First-principles data

With DFT (LDA), we obtain for YBiO2Se (space group Cmcm) (remark: doubtful: it includes the strain energy of another functional's geometry) an energy of mixing from Bi2O2Se and Y2O2Se in the I4/mmm structure of 18.55 meV/atom.